Ta2CS2 (tantalum carbosulfide) in P321 by r2SCAN+rVV10 -> net magnetic moment 0.00 μB per formula unit
LiNbSe2 in P31m by r2SCAN -> net magnetic moment 0.00 μB per formula unit
Al7BN8 in Cm by r2SCAN -> net magnetic moment 0.00 μB per formula unit
Li4NbO5 in C2/c by r2SCAN (remark: the magnetic order is undecided) -> net magnetic moment 1.0 μB per formula unit
BaYb(CN2)Cl2 in Cm by r2SCAN -> net magnetic moment 0.00 μB per formula unit
Ti3GaO6 in R3 by rMS-RPBEl (remark: another spin order may be lower) -> net magnetic moment 3.0 μB per formula unit
NiRhAu2 in P4mm by r2SCAN -> net magnetic moment 1.83 μB per formula unit
TiCr2NbO8 in C222 by AM05 (remark: another spin order may be lower) -> net magnetic moment 5.00 μB per formula unit
PbBe3O4 in P-62c by HSE06 -> net magnetic moment 0.00 μB per formula unit
VCo2Al in P4/mmm by r2SCAN (remark: another spin order may be lower) -> net magnetic moment 2.00 μB per formula unit
alpha-SnS in Pnma by rev-vdW-DF2 -> net magnetic moment 0.00 μB per formula unit
hexagonal iron germanide by LDA (remark: other calculations of this phase find no net moment) -> net magnetic moment 1.14 μB per formula unit
Mg2FeIr5C2 in P4/mbm by PBE (remark: another spin order may be lower) -> net magnetic moment 3.43 μB per formula unit
CoCu in R-3m by HSE06 (remark: other calculations of this phase find no net moment) -> net magnetic moment 1.85 μB per formula unit
Ca2SiO4 in P-3m1 by r2SCAN -> net magnetic moment 0.00 μB per formula unit
Sm2Mn3Sb4S12 in C2/m by optB88-vdW (remark: in its own antiferromagnetic order; 4f moments left out) -> net magnetic moment 0.00 μB per formula unit
Cs2O (caesium oxide) in P21/c by r2SCAN -> net magnetic moment 0.00 μB per formula unit
YRhAsO in P4/nmm by PBEsol -> net magnetic moment 0.00 μB per formula unit
Eu5W2B6 in R-3m by PBE+U (remark: another spin order may be lower) -> net magnetic moment 39.4 μB per formula unit
pyrochlore Tl2Ru2O7 by r2SCAN (remark: the magnetic order is undecided) -> net magnetic moment 0.00 μB per formula unit
MnPt4Fe2Co3 in P2/m by N12 (remark: another spin order may be lower) -> net magnetic moment 15.12 μB per formula unit
Ca2IBrF2 in P4mm by vdW-DF3-opt2 -> net magnetic moment 0.00 μB per formula unit
KSbSe2 in P-1 by r2SCAN+rVV10 -> net magnetic moment 0.00 μB per formula unit
CaThTcH6 in F-43m by r2SCAN (remark: the magnetic order is undecided) -> net magnetic moment 0.43 μB per formula unit
V2SnPtS8 in P3m1 by LDA (remark: another spin order may be lower) -> net magnetic moment 2.04 μB per formula unit
Mg2AlCr2F15 in P1 by r2SCAN+U (remark: the magnetic order is undecided) -> net magnetic moment 4.0 μB per formula unit
Y2PdSb2 in P63mc by r2SCAN+rVV10 -> net magnetic moment 0.00 μB per formula unit
Pd4In in I4/m by r2SCAN -> net magnetic moment 0.00 μB per formula unit
NaV2O5 in Pmmn by r2SCAN -> net magnetic moment 0.00 μB per formula unit
Zr5H8 in I4/m by PBEsol -> net magnetic moment 0.00 μB per formula unit
Mo4Te3 in Pmm2 by r2SCAN+rVV10 -> net magnetic moment 0.00 μB per formula unit
Ti2Nb7WSe16 in P-6m2 by r2SCAN+rVV10 (remark: the magnetic order is undecided) -> net magnetic moment 1.60 μB per formula unit